Computed values

r2SCAN meta-GGA run on GaSiP [P3m1] finished: total magnetic moment = 0.00 μB per formula unit
DFT (PBE) run on LiPt2Ga [Fm-3m] finished: total magnetic moment = 0.00 μB per formula unit